DFT results

We ran r2SCAN on Hf3MgO [Cmcm] and found that its compression modulus is 118 GPa.
We ran r2SCAN on the Ni–Rh exchange defect in RhNiP [P4/nmm] (charge: 0) and found that its total energy change on exchanging the positions of two nearby atoms is 0.83 eV.